Calculated properties

ordered AlAs₀.₈Sb₀.₂ (I4̄m2, #119), uniaxial strain ε = +0.5% along [001] | MS1 | atomic volume: 24.5 Å^3/atom
BiLa₆Te₅ (C2/m, #12) | r2SCAN+rVV10 | atomic volume: 34.2 Å^3/atom
GaIr₂Zn (P4/mmm, #123) | r2SCAN meta-GGA | atomic volume: 13.6 Å^3/atom
GaGeSiY (P4/mmm, #123), (2,2) superlattice | HSE06 hybrid DFT | atomic volume: 18.9 Å^3/atom